Calculated properties

compound  symmetry  system  theory  −ΔE$_{RPA}$ for N$_{2}$ uptake [eV per molecule]
hexagonal Sr-In compound SrIn$_{2}$  #194  reaction: uptake_N2  the RPA on a reaction (on r²SCAN's orbitals)  0.54